First-principles data

* scheelite-type YVO4 (I41/a): PET-OMAD-S (machine-learned potential) unit cell volume 278.4 Å³, number of atoms in the cell 24